First-principles data

r²SCAN+U predicts that the (010) surface of VSbO5 [Pnma] (remark: with the H2O split) has a H2O adsorption energy (ΔE_ads) at a cationic metal or metalloid center of -1.24 eV and an E_ads(H2O) − E_ads(NH3) on a metal or metalloid ion of 0.36 eV.